Simulation summary

Cs₃Pu₄Br₁₂ (space group Immm)
functional: r²SCAN+rVV10
DOS(EF) (with SOC): 0.76 per eV per atom

SmAsTe (space group Pnma)
functional: r²SCAN+rVV10
remark: 4f levels left out
bandgap pressure coefficient αP: -1.8 meV/GPa
calculated dE_g/d ln V: 0.12 eV
calculated direct-gap volume deformation potential aV: -0.39 eV
bulk modulus B: 70.3 GPa

SrZnO₂ (space group P3₁21)
functional: DFT-r2SCAN
one-dimensional r.m.s. amplitude of vibration of strontium atoms at 298 K: 0.111 Å
one-dimensional r.m.s. amplitude of vibration of zinc atoms at 298 K: 0.094 Å
one-dimensional r.m.s. amplitude of vibration of oxygen atoms at 298 K: 0.115 Å

Co₆ZnIn₅ (space group Cmmm)
functional: DFT-r2SCAN
⟨V_Bader⟩(Co): 13.8 Å^3
⟨V_Bader⟩(Zn): 12.9 Å^3
⟨V_Bader⟩(In): 16.4 Å^3

orthorhombic AlInN₂ (100) [wurtzite (11-20)]/orthorhombic RuP₂ (010)
functional: r²SCAN+rVV10 with HSE06 band edges
valence band lineup (film measured from the substrate): -1.14 eV
conduction band lineup (film measured from the substrate): 0.33 eV

C₁₀H₉Mo₂N₃O₈ (space group P1̄)
functional: r²SCAN+rVV10
conduction-band effective mass at 2° from the a axis: 1.9 m0
me* at 11° from b: 47 m0

CaNb₂O₄ (space group Pbcm), substitutional F impurity at the O site (F_O), 4d site at (0.49, 0.64, 0.25), at the chemical potential limit giving the lowest defect formation energy
functional: r²SCAN with HSE06 band edges
remark: further charges may be stable
formation energy at the VBM for charge state -1: 2.87 eV

WMoS₄ (space group Amm2), substitutional Pm impurity at the W site (Pm_W), at the defect's most favorable μ limit
functional: r²SCAN+rVV10 with HSE06 band edges
remark: further charges may be stable
formation energy at the VBM for charge state 0: 4.99 eV
formation energy at the VBM for charge state -1: 5.09 eV

BaZn₂AlSi (space group Imm2)
functional: DFT-r2SCAN
bare Drude plasma energy: 3.92 eV
smallest eigenvalue of the unscreened plasma frequency tensor: 2.06 eV
lowest plasmon excitation energy: 12.11 eV
solar absorptance of an opaque sample: 46 %
fraction of daylight transmitted by a 10-nm-thick film: 18 %
bandwidth of hyperbolic dispersion: 0.12 eV

MgZn₂Se₃ (space group Cc)
functional: DFT-r2SCAN
Eg (r2SCAN, no SOC): 2.31 eV

BaMg₄Zn(101) surface (space group Pmma), terminated by a half-occupied layer of Mg, with Ba beneath
functional: DFT-r2SCAN
mean in-plane tensile surface stress: 0.7 N/m

Zn₃Mg₂S₄Se (space group I4̄m2)
functional: SevenNet-l3i5+D3(BJ) (machine-learned potential)
lowest q = 0 optical phonon frequency ν_opt (minus sign if imaginary): 52.26 1/cm